LDA run on Au3In4 [#12] (remark: doubtful: it includes the strain energy of another functional's geometry) finished: enthalpy of formation = -0.20 eV/atom
r²SCAN+U run on MgMnGe2O6 [C2/c], at 600 K finished: frequency at 50% cumulative lattice thermal conductivity for 100 nm grains = 82 1/cm, frequency at 90% cumulative lattice thermal conductivity for 100 nm grains = 250 1/cm